Computed values

In experiments on La (Fm-3m), the superconducting temperature is 5.9 K (cubic). At the anisotropic Eliashberg theory in PBEsol level, fcc lanthanum (remark: relaxed again to a volume 9% smaller than its try's) shows a superconducting temperature by anisotropic Eliashberg theory of 14.1 K.